Computed values

When a film of cubic TiC (100) on rhombohedral LiRhO₂ (0001) is calculated with r2SCAN+rVV10 (remark: this method failed a lab check: work of separation), the interfacial work of separation is 0.81 J m-2. We ran r2SCAN+rVV10 on Pmmn Cu3Al(001) on R-3 ZnGeO3(0001) (remark: this method failed a lab check: work of separation) and found that its interfacial work of separation is 1.71 J m-2.